r2SCAN+rVV10 gives VBSe3 (R-3) a saturation magnetisation μ_0M_s of 0.14 T and a spin polarisation at the Fermi level of 73 %.
DFT (r2SCAN) predicts that Fe12Ge3As2 (R32) has a saturation magnetisation μ_0M_s of 1.71 T and a spin polarisation at the Fermi level of -42 %.
DFT (r2SCAN) gives monoclinic CrFe3Pd6 (P21/m, #11) a saturation magnetisation μ_0M_s of 0.92 T and a spin polarisation at the Fermi level of -48 %.
DFT (r2SCAN) predicts that cubic Ba4YNb3O12 (Im-3m, #229) has a saturation magnetisation μ_0M_s of 0.069 T and a spin polarisation at the Fermi level of 59 %.
r2SCAN+rVV10 predicts that orthorhombic La4GaBiO (Cmcm, #63) has a saturation magnetisation μ_0M_s of 0.085 T and a spin polarisation at the Fermi level of 33 %.
DFT (r2SCAN) gives orthorhombic LaCo3P2 (Pmmn, #59) a saturation magnetisation μ_0M_s of 0.19 T and a spin polarisation at the Fermi level of 21 %.
r2SCAN+U+rVV10 gives monoclinic LiMn5I12 (C2/m, #12) a saturation magnetisation μ_0M_s of 0.46 T and a spin polarisation at the Fermi level of 100 %.
DFT (r2SCAN) gives tetragonal Fe4Rh5 (I4/mmm, #139) a saturation magnetisation μ_0M_s of 1.47 T and a spin polarisation at the Fermi level of 25 %.